Computed values

[r2SCAN+rVV10 shifted to the HSE06 gap] Ba2TiS4 in Pnma: long-wavelength index of refraction = 2.36, high-frequency relative permittivity = 5.55, index of refraction at 589 nm = 2.52, Δn(λ → ∞) = 0.060, optical anisotropy Δn (589 nm) = 0.073, Abbe number = 9.8
[r2SCAN+rVV10 shifted to the HSE06 gap] CdSb2 in I4_122: long-wavelength index of refraction = 4.25, high-frequency relative permittivity = 18.1, index of refraction at 589 nm = 5.78, Δn(λ → ∞) = 0.008, optical anisotropy Δn (589 nm) = 0.227, direct optical absorption onset E_onset at 1 μm⁻¹ = 0.86 eV
[r2SCAN shifted to the HSE06 gap] Na3AlP3O9N in P213: long-wavelength index of refraction = 1.58, high-frequency relative permittivity = 2.50, index of refraction at 589 nm = 1.59, Abbe number = 79, direct optical absorption onset E_onset at 1 μm⁻¹ = 7.92 eV, theoretical absorption threshold measured from the band-gap energy = 1.00 eV
[r2SCAN+rVV10 shifted to the HSE06 gap] C12H20N6O8S2Zn in C2/m: long-wavelength index of refraction = 1.80, high-frequency relative permittivity = 3.23, index of refraction at 589 nm = 1.88, Δn(λ → ∞) = 0.608, optical anisotropy Δn (589 nm) = 0.752, direct optical absorption onset E_onset at 1 μm⁻¹ = 3.04 eV
[r2SCAN shifted to the HSE06 gap] LaTaO3(TeO3) in P-1: long-wavelength index of refraction = 2.06, high-frequency relative permittivity = 4.24, index of refraction at 589 nm = 2.11, Δn(λ → ∞) = 0.059, optical anisotropy Δn (589 nm) = 0.066, Abbe number = 33
[r2SCAN shifted to the HSE06 gap] SrBeNpN3 in P2_1/m: long-wavelength index of refraction = 2.45, high-frequency relative permittivity = 5.99, index of refraction at 589 nm = 2.63, Δn(λ → ∞) = 0.401, optical anisotropy Δn (589 nm) = 0.593, direct optical absorption onset E_onset at 1 μm⁻¹ = 2.75 eV
[r2SCAN+U shifted to the HSE06 gap] CaWF5 in P2_1/c: long-wavelength index of refraction = 1.53, high-frequency relative permittivity = 2.34, index of refraction at 589 nm = 1.54, Δn(λ → ∞) = 0.005, optical anisotropy Δn (589 nm) = 0.004, Abbe number = 57
[r2SCAN+rVV10 shifted to the HSE06 gap] C13H6S12 in P-1: long-wavelength index of refraction = 2.15, high-frequency relative permittivity = 4.63, index of refraction at 589 nm = 2.38, Δn(λ → ∞) = 0.616, optical anisotropy Δn (589 nm) = 0.816, direct optical absorption onset E_onset at 1 μm⁻¹ = 2.09 eV
[r2SCAN+rVV10 shifted to the HSE06 gap] Ge3Se2I2 in C2/m: long-wavelength index of refraction = 3.87, high-frequency relative permittivity = 14.9, index of refraction at 589 nm = 5.30, Δn(λ → ∞) = 0.938, optical anisotropy Δn (589 nm) = 1.804, direct optical absorption onset E_onset at 1 μm⁻¹ = 1.24 eV
[r2SCAN shifted to the HSE06 gap] Ruddlesden–Popper gadolinium titanium oxysulfide: long-wavelength index of refraction = 2.41, high-frequency relative permittivity = 5.80, index of refraction at 589 nm = 2.54, Δn(λ → ∞) = 0.025, optical anisotropy Δn (589 nm) = 0.036, direct optical absorption onset E_onset at 1 μm⁻¹ = 2.80 eV
[r2SCAN shifted to the HSE06 gap with spin–orbit coupling] K8I3BrCl4 in R-3m: long-wavelength index of refraction = 1.64, high-frequency relative permittivity = 2.68, index of refraction at 589 nm = 1.67, Δn(λ → ∞) = 0.005, optical anisotropy Δn (589 nm) = 0.005, Abbe number = 34
[r2SCAN shifted to the HSE06 gap] KTlBa2F8 in P2/m: long-wavelength index of refraction = 1.53, high-frequency relative permittivity = 2.33, index of refraction at 589 nm = 1.54, Δn(λ → ∞) = 0.030, optical anisotropy Δn (589 nm) = 0.031, Abbe number = 56
[r2SCAN+rVV10 shifted to the HSE06 gap] NaTh2P3 in Immm: long-wavelength index of refraction = 3.44, high-frequency relative permittivity = 11.9, index of refraction at 589 nm = 3.82, Δn(λ → ∞) = 0.241, optical anisotropy Δn (589 nm) = 0.610, direct optical absorption onset E_onset at 1 μm⁻¹ = 1.16 eV
[r2SCAN+rVV10 shifted to the HSE06 gap] Cs2MgGeS4 in Fddd: long-wavelength index of refraction = 1.93, high-frequency relative permittivity = 3.73, index of refraction at 589 nm = 1.99, Δn(λ → ∞) = 0.060, optical anisotropy Δn (589 nm) = 0.065, Abbe number = 24
[r2SCAN+U shifted to the HSE06 gap] magnesium manganite in Cc: long-wavelength index of refraction = 2.18, high-frequency relative permittivity = 4.74, index of refraction at 589 nm = 2.34, Δn(λ → ∞) = 0.129, optical anisotropy Δn (589 nm) = 0.217, direct optical absorption onset E_onset at 1 μm⁻¹ = 2.45 eV
[r2SCAN shifted to the HSE06 gap] RbSnPO4 in P2_1/m: long-wavelength index of refraction = 1.68, high-frequency relative permittivity = 2.82, index of refraction at 589 nm = 1.71, Δn(λ → ∞) = 0.041, optical anisotropy Δn (589 nm) = 0.054, Abbe number = 28
[r2SCAN+rVV10 shifted to the HSE06 gap] BaCe2Si2S8 in Cc: long-wavelength index of refraction = 2.07, high-frequency relative permittivity = 4.30, index of refraction at 589 nm = 2.12, Δn(λ → ∞) = 0.048, optical anisotropy Δn (589 nm) = 0.052, Abbe number = 36
[r2SCAN shifted to the HSE06 gap] Ga4SnO7 in Pmn2_1: long-wavelength index of refraction = 1.85, high-frequency relative permittivity = 3.43, index of refraction at 589 nm = 1.90, Δn(λ → ∞) = 0.042, optical anisotropy Δn (589 nm) = 0.049, Abbe number = 24
[r2SCAN shifted to the HSE06 gap] perovskite KCuF3 in I4/mcm: long-wavelength index of refraction = 1.65, high-frequency relative permittivity = 2.71, index of refraction at 589 nm = 1.69, Δn(λ → ∞) = 0.026, optical anisotropy Δn (589 nm) = 0.043, Abbe number = 17
[r2SCAN+U shifted to the HSE06 gap] BaNiMo2O8 in R-3: long-wavelength index of refraction = 2.05, high-frequency relative permittivity = 4.21, index of refraction at 589 nm = 2.11, Δn(λ → ∞) = 0.062, optical anisotropy Δn (589 nm) = 0.068, Abbe number = 28
[r2SCAN+U+rVV10 shifted to the HSE06 gap] Na2V3Br8 in R-3m: long-wavelength index of refraction = 1.84, high-frequency relative permittivity = 3.38, index of refraction at 589 nm = 1.87, Δn(λ → ∞) = 0.024, optical anisotropy Δn (589 nm) = 0.027, Abbe number = 33
[r2SCAN+rVV10 shifted to the HSE06 gap] CsRbAs2S4 in C2: long-wavelength index of refraction = 2.28, high-frequency relative permittivity = 5.20, index of refraction at 589 nm = 2.49, Δn(λ → ∞) = 0.770, optical anisotropy Δn (589 nm) = 1.087, direct optical absorption onset E_onset at 1 μm⁻¹ = 2.79 eV
[r2SCAN+U shifted to the HSE06 gap] Cs3ThU2O9 in P3m1: long-wavelength index of refraction = 2.05, high-frequency relative permittivity = 4.21, index of refraction at 589 nm = 2.11, Δn(λ → ∞) = 0.002, optical anisotropy Δn (589 nm) = 0.002, Abbe number = 27
[r2SCAN+U shifted to the HSE06 gap] CaNiP2O7 in P-1: long-wavelength index of refraction = 1.69, high-frequency relative permittivity = 2.85, index of refraction at 589 nm = 1.70, Δn(λ → ∞) = 0.023, optical anisotropy Δn (589 nm) = 0.024, Abbe number = 69
[r2SCAN+U shifted to the HSE06 gap] NaCeMgCl6 in P-31c: long-wavelength index of refraction = 1.61, high-frequency relative permittivity = 2.61, index of refraction at 589 nm = 1.63, Δn(λ → ∞) = 0.030, optical anisotropy Δn (589 nm) = 0.032, Abbe number = 61
[r2SCAN+U+rVV10 shifted to the HSE06 gap] C3H7NNiO7 in P2_12_12_1: long-wavelength index of refraction = 1.57, high-frequency relative permittivity = 2.45, index of refraction at 589 nm = 1.58, Δn(λ → ∞) = 0.063, optical anisotropy Δn (589 nm) = 0.067, Abbe number = 52
[r2SCAN+rVV10 shifted to the HSE06 gap] YPaS4 in C2/m: long-wavelength index of refraction = 2.41, high-frequency relative permittivity = 5.82, index of refraction at 589 nm = 2.59, Δn(λ → ∞) = 0.331, optical anisotropy Δn (589 nm) = 0.420, direct optical absorption onset E_onset at 1 μm⁻¹ = 2.75 eV
[r2SCAN+U shifted to the HSE06 gap] Ba3YU2O9 in Cm: long-wavelength index of refraction = 2.04, high-frequency relative permittivity = 4.15, index of refraction at 589 nm = 2.16, Δn(λ → ∞) = 0.028, optical anisotropy Δn (589 nm) = 0.122, direct optical absorption onset E_onset at 1 μm⁻¹ = 2.22 eV
[r2SCAN shifted to the HSE06 gap] Rb2CdCr2O8·2H2O in P-1: long-wavelength index of refraction = 1.84, high-frequency relative permittivity = 3.39, index of refraction at 589 nm = 1.90, Δn(λ → ∞) = 0.045, optical anisotropy Δn (589 nm) = 0.051, Abbe number = 20
[r2SCAN+rVV10 shifted to the HSE06 gap] InGa2As3 in Cc: long-wavelength index of refraction = 3.33, high-frequency relative permittivity = 11.1, index of refraction at 589 nm = 3.82, Δn(λ → ∞) = 0.011, optical anisotropy Δn (589 nm) = 0.011, direct optical absorption onset E_onset at 1 μm⁻¹ = 1.08 eV
[r2SCAN+U shifted to the HSE06 gap] ScTaV2O6 in R3: long-wavelength index of refraction = 2.34, high-frequency relative permittivity = 5.47, index of refraction at 589 nm = 2.58, Δn(λ → ∞) = 0.043, optical anisotropy Δn (589 nm) = 0.072, direct optical absorption onset E_onset at 1 μm⁻¹ = 2.66 eV
[r2SCAN shifted to the HSE06 gap] Tl2CaSnO6 in R3: long-wavelength index of refraction = 2.21, high-frequency relative permittivity = 4.89, index of refraction at 589 nm = 2.41, Δn(λ → ∞) = 0.088, optical anisotropy Δn (589 nm) = 0.067, direct optical absorption onset E_onset at 1 μm⁻¹ = 2.31 eV